Simulation summary

Formula & Symmetry & Theory & Remark & Magnetic moment [μB per formula unit] \\
\hline
Pd4AuB & C2/m & r2SCAN meta-GGA & - & 0.00 \\
Fe3Pb & P63/mmc & DFT-LDA & another spin order may be lower & 6.50 \\
delafossite cuprous chromite & - & vdW-DF-cx & in its own antiferromagnetic order & 0.00 \\
Ti4V7WO28 & R3 & r2SCAN meta-GGA & the magnetic order is undecided & 0.35 \\
Sc3Te4 & R3m & r2SCAN+rVV10 & - & 0.00 \\
Pt8NiPd & P4/m & WC & another spin order may be lower & 1.61 \\
PbNiC2O6 & R-3m & r2SCAN meta-GGA & another spin order may be lower & 2.0 \\
Ga2AlO2 & P-3m1 & r2SCAN+rVV10 & - & 0.00 \\